We ran r2SCAN meta-GGA on KSnO2 in P-1 and found that its mean Bader charge (K) is 0.84 e, its mean Bader charge (Sn) is 1.85 e and its mean Bader charge (O) is -1.34 e.

When Zr2NbIn in P4/mmm is calculated with r2SCAN meta-GGA, the mean Bader charge (Zr) is 0.86 e, the mean Bader charge (Nb) is -0.70 e and the mean Bader charge (In) is -1.02 e.